Computed values

When NaCaNb3Te3O18 (P-3m1) is calculated with DFT (r2SCAN), the bulk modulus is 104 GPa.
When B25C6N25 (Pm, monoclinic) is calculated with the Bethe-Salpeter equation (on r2SCAN's bands), the binding energy of the lowest singlet exciton by the Bethe-Salpeter equation is 0.717 eV, the height of the first bright exciton above the lowest singlet is 0.000 meV, the separation of the lowest singlet from the first that isn't dark is 0.000 meV, the total oscillator strength of the first bright exciton is 2.25 per nm³, the best-polarised oscillator strength of the first bright exciton is 6.7 per nm³ and the height of the lowest singlet exciton above the lowest triplet is 284.1 meV.